Calculations on Y3Rh8Sb4 (Fm-3m) with DFT-r2SCAN yield a convex hull distance ΔE_hull of 0.0 meV/atom, an E_coh per atom of 5.19 eV/atom, a DOS at the Fermi level of 0.60 per eV per atom, an unrenormalised electronic heat capacity coefficient of 21.1 mJ/(mol K²), a volumetric mass density of 9.70 g/cc and a ΔEf with SOC of -0.778 eV/atom.
Calculations on Li(O2)4 (P2/m) with r2SCAN+rVV10 yield a phonon entropy at 50 K of 21.6 J/(mol K), a phonon entropy at 100 K of 75.6 J/(mol K), a phonon entropy at 200 K of 171.0 J/(mol K), a phonon entropy at 298 K of 239.4 J/(mol K), a phonon entropy at 600 K of 371.7 J/(mol K) and a phonon entropy at 1000 K of 478.8 J/(mol K).
With DFT-r2SCAN, we obtain for ScMgNiRh (F-43m) a convex hull distance ΔE_hull of 62 meV/atom, an E_coh per atom of 4.54 eV/atom, a DOS at the Fermi level of 0.37 per eV per atom, an unrenormalised electronic heat capacity coefficient of 3.44 mJ/(mol K²) and a volumetric mass density of 6.32 g/cc.
Calculations on Ir2Ru (Immm) with PBEsol+DMFT yield a γ of 6.915 mJ/(mol K²).
With r2SCAN+U, we obtain for Ag3NiPd3O8 (C2/m) a convex hull distance ΔE_hull of 113 meV/atom, a DOS at the Fermi level of 0.24 per eV per atom, an unrenormalised electronic heat capacity coefficient of 8.2 mJ/(mol K²) and a volumetric mass density of 7.46 g/cc.
Calculations on Sr2RhIrN2 (Pmmm) with DFT-r2SCAN yield a convex hull distance ΔE_hull of 0.0 meV/atom, an E_coh per atom of 4.98 eV/atom, a DOS at the Fermi level of 0.31 per eV per atom, an unrenormalised electronic heat capacity coefficient of 4.38 mJ/(mol K²), a volumetric mass density of 7.45 g/cc and a ΔEf with SOC of -0.686 eV/atom.
With r2SCAN+U, we obtain for Ga2AlCrO6 (R3) a phonon entropy at 50 K of 3 J/(mol K), a phonon entropy at 100 K of 21 J/(mol K), a phonon entropy at 200 K of 80 J/(mol K), a phonon entropy at 298 K of 141 J/(mol K), a phonon entropy at 600 K of 284 J/(mol K) and a phonon entropy at 1000 K of 404 J/(mol K).
Calculations on Co6PtPd (P4/mmm) (uniaxial strain ∥ [110]: +3.6%) with PBEsol+DMFT yield a γ of 160.64 mJ/(mol K²).
With DFT-r2SCAN, we obtain for CaPt2GaSn (P4/nmm) a convex hull distance ΔE_hull of 56 meV/atom, an E_coh per atom of 4.75 eV/atom, a DOS at the Fermi level of 0.56 per eV per atom, an unrenormalised electronic heat capacity coefficient of 6.60 mJ/(mol K²), a volumetric mass density of 10.04 g/cc and a ΔEf with SOC of -0.819 eV/atom.
Calculations on CuClI (P-1) with PBEsol+DMFT yield a γ of 2.469 mJ/(mol K²).
Calculations on Fe2ZnSi (P4/mmm) (uniaxially strained by +4.5% along [001], zero transverse strain) with PBEsol+DMFT yield a γ of 30.792 mJ/(mol K²).
With PBEsol+DMFT, we obtain for ZrVCN (Pmma) a γ of 3.852 mJ/(mol K²).